Simulation summary

r2SCAN run on (001)-oriented CoScGe surface (No. 62), Sc-terminated, with Ge beneath finished: surface energy = 1.97 J/m²
r2SCAN run on GdPtP (P-6m2) finished: shear modulus = 52.9 GPa, Young's modulus = 140 GPa, Poisson ratio = 0.33, density = 10.9 g/cm³, hydrostatic bulk modulus = 128 GPa, universal anisotropy index = 0.26
HSE06 run on LuRbCs₂F₆ (No. 225) finished: calculated band gap = 8.12 eV
r²SCAN+rVV10 run on Sr₅BaTe₆ (No. 12), temperature: 300 K finished: lattice thermal conductivity = 6.6 W/(m K), isotopically pure lattice thermal conductivity = 6.7 W/(m K), lattice thermal conductivity in 100 nm grains = 4.5 W/(m K), lattice thermal diffusivity = 6.2 mm²/s, isochoric heat capacity = 1.07 MJ/(m³ K), heat capacity weighted anharmonic linewidth percent of frequency = 0.87
r²SCAN+rVV10 run on C₁₄H₁₃NO₇ (No. 4) finished: electrons per atom (filled shells, C 2p) = 2.6, band centre from the valence band top (filled shells, C 2p) = -4.73 eV, electrons per atom (filled shells, H 1s) = 0.7, band centre from the valence band top (filled shells, H 1s) = -5.21 eV, electrons per atom (filled shells, O 2p) = 4.4, band centre from the valence band top (filled shells, O 2p) = -3.34 eV
r²SCAN and r²SCAN+rVV10 run on Bi₄GeS₇ (No. 8) finished: refractive indices for light polarised (at θ = 13° from z and φ = 0° from x) = 3.351, refractive indices for light polarised (at θ = 77° from z and φ = 180° from x) = 3.835, refractive indices for light polarised (along b) = 4.062
r2SCAN run on PdLaBN (No. 129) (remark: metallic, and in good metals electrons carry most of the heat) finished: bulk over shear modulus = 2.37, longitudinal sound speed = 5.52 km/s, transverse sound speed = 2.87 km/s, mean sound speed = 3.21 km/s, Debye temperature = 392 K, minimum lattice thermal conductivity = 1.1 W/(m K)
PBEsol + SOC run on La2Au3GaAl4 (P-4m2) finished: resistivity rise at 300 K = 0.36 % per K, resistivity at 77 K = 4.4 μΩ cm, resistivity of 8nm wire along best of three axes at 300 K = 32 μΩ cm, current weighted mean free path at 300 K = 7.0 nm, Drude lifetime at 300 K = 11 fs, electronic thermal conductivity by Wiedemann Franz at 300 K = 31 W/(m K)
r²SCAN + SOC run on HfFe4Pd (F-43m) finished: orbital moments (spins along a, Hf) = -0.038 μB, orbital moments (spins along a, Fe) = 0.043 μB, orbital moments (spins along a, Pd) = 0.045 μB
r2SCAN run on Bi3(TeO6)(BO3) (P63) finished: hole mass (in the ab plane) = 2.0 m_e, hole mass (along c) = 0.74 m_e
r2SCAN run on CaCs₂H₄ (No. 139) finished: rms displacement along one axis at 0 K (Cs) = 0.051 Å, rms displacement along one axis at 0 K (Ca) = 0.056 Å, rms displacement along one axis at 0 K (H) = 0.169 Å
LDA run on CoCu3 (R-3m) finished: density of states within about 0.2 eV of the Fermi level = 0.747 states/eV per atom, mean Fermi velocity = 3.905 10⁵ m/s, spin polarisation near the Fermi level = -50.30 %, largest spin moment on one atom = 1.395 μB